First-principles data

We ran HSE06+D3(BJ) on C$_{10}$H$_{10}$I$_4$N$_2$Zn (P2$_1$/c) (remark: doubtful: the cell isn't fully relaxed) and found that its mean electron effective mass is 4.60 m_e.

When Hg$_3$Mg$_2$Zn$_2$Se$_7$ (P1) is calculated with SOGGA, the mean electron effective mass is 0.06 m_e.

When Sr$_4$Al$_6$CrO$_{16}$ (I$\bar{4}$m2) is calculated with DFT-r2SCAN, the mean electron effective mass is 11.00 m_e.

We ran r²SCAN+rVV10 on GeO (Pmn21) and found that its mean electron effective mass is 0.42 m_e.

When LiBaGaAs2 (C2/m) is calculated with DFT-r2SCAN, the mean electron effective mass is 0.33 m_e.

We ran r²SCAN+rVV10 on Hg$_3$PI$_3$ (Pm) and found that its mean electron effective mass is 0.15 m_e.

We ran DFT-r2SCAN on ordered Mg$_{0.25}$Cd$_{0.75}$Po (P$\bar{4}$3m) and found that its mean electron effective mass is 0.03 m_e.

We ran r²SCAN+rVV10 on SiH$_3$I (P2$_1$/c) and found that its mean electron effective mass is 0.79 m_e.

When CsIO$_3$ (R3m) is calculated with DFT-r2SCAN, the mean electron effective mass is 0.70 m_e.

When ZrSHCl (R3m) is calculated with mTASK (remark: doubtful), the mean electron effective mass is 2.61 m_e.

When AlVMoO6 (P42nm) is calculated with r²SCAN+U, the mean electron effective mass is 4.10 m_e.

We ran MS1 on Sr$_2$CaO$_2$ClBr (I4mm) and found that its mean electron effective mass is 0.36 m_e.

We ran HLE17 on Ag$_3$SO$_4$F (P$\bar{4}$3m) (-3.6% biaxial strain in the (001) plane, other dimensions held) and found that its mean electron effective mass is 0.50 m_e.

We ran rVV10 on C$_5$H$_{10}$N$_2$O$_5$ (C2/c) and found that its mean electron effective mass is 6.70 m_e.

When Ag$_2$CuCdBr$_6$ (P1) is calculated with r²SCAN+rVV10, the mean electron effective mass is 5.90 m_e.

When BiRuO$_4$ (P2$_1$/c) is calculated with DFT-r2SCAN, the mean electron effective mass is 1.10 m_e.